Simulation summary

Task: estimate the DFT (r2SCAN) result for monoclinic GaZn2Cu6 (C2/m).
Answer: hyperbolic spectral bandwidth Δ(ħω) 0.00 eV and ⟨ε_2^inter⟩ (800–2500 nm) 17

Q: What does r2SCAN+rVV10 give for SnBiSb (P3m1)?
A: The hyperbolic spectral bandwidth Δ(ħω) is 0.00 eV and the ⟨ε_2^inter⟩ (800–2500 nm) is 56.

Task: estimate the r2SCAN+rVV10 result for trigonal NiTeS (P3m1).
Answer: hyperbolic spectral bandwidth Δ(ħω) 0.00 eV and ⟨ε_2^inter⟩ (800–2500 nm) 38

Task: estimate the r2SCAN+rVV10 result for Sr4Pt3Bi8 (P-4m2).
Answer: hyperbolic spectral bandwidth Δ(ħω) 0.00 eV and ⟨ε_2^inter⟩ (800–2500 nm) 29

Q: What does DFT (r2SCAN) give for hexagonal CoZr6Si2 (P-62m)?
A: The hyperbolic spectral bandwidth Δ(ħω) is 0.00 eV and the ⟨ε_2^inter⟩ (800–2500 nm) is 40.

Task: estimate the DFT (r2SCAN) result for tetragonal GaZnCu2S4 (I-42m).
Answer: hyperbolic spectral bandwidth Δ(ħω) 0.06 eV and ⟨ε_2^inter⟩ (800–2500 nm) 3.3

Task: estimate the DFT (r2SCAN) result for rhombohedral GaZn8Cu6 (R-3).
Answer: hyperbolic spectral bandwidth Δ(ħω) 0.00 eV and ⟨ε_2^inter⟩ (800–2500 nm) 20

Q: What does DFT (r2SCAN) give for tetragonal Pt2Mg2Y (I4/mmm)?
A: The hyperbolic spectral bandwidth Δ(ħω) is 0.00 eV and the ⟨ε_2^inter⟩ (800–2500 nm) is 33.

Q: What does DFT (r2SCAN) give for MgZr4In (Cmmm)?
A: The hyperbolic spectral bandwidth Δ(ħω) is 0.00 eV and the ⟨ε_2^inter⟩ (800–2500 nm) is 37.

Task: estimate the DFT (r2SCAN) result for Sr4Mg3Ag2 (C2/m).
Answer: hyperbolic spectral bandwidth Δ(ħω) 0.00 eV and ⟨ε_2^inter⟩ (800–2500 nm) 36

Task: estimate the DFT (r2SCAN) result for hexagonal GaZnSc (P63/mmc).
Answer: hyperbolic spectral bandwidth Δ(ħω) 0.00 eV and ⟨ε_2^inter⟩ (800–2500 nm) 25

Q: What does DFT (r2SCAN) give for tetragonal Ga6ZnBa (P4/mmm)?
A: The hyperbolic spectral bandwidth Δ(ħω) is 0.00 eV and the ⟨ε_2^inter⟩ (800–2500 nm) is 45.

Task: estimate the DFT (r2SCAN) result for monoclinic Ga6PdMg2 (C2/m).
Answer: hyperbolic spectral bandwidth Δ(ħω) 0.00 eV and ⟨ε_2^inter⟩ (800–2500 nm) 58

Task: estimate the DFT (r2SCAN) result for orthorhombic TlSr2Si2 (Cmmm).
Answer: hyperbolic spectral bandwidth Δ(ħω) 0.17 eV and ⟨ε_2^inter⟩ (800–2500 nm) 12

Q: What does DFT (r2SCAN) give for Sr4Au5Zn2 (P2/m)?
A: The hyperbolic spectral bandwidth Δ(ħω) is 0.00 eV and the ⟨ε_2^inter⟩ (800–2500 nm) is 31.

Task: estimate the DFT (r2SCAN) result for hexagonal Mo3Sr2As3 (P-6m2).
Answer: hyperbolic spectral bandwidth Δ(ħω) 0.23 eV and ⟨ε_2^inter⟩ (800–2500 nm) 6.8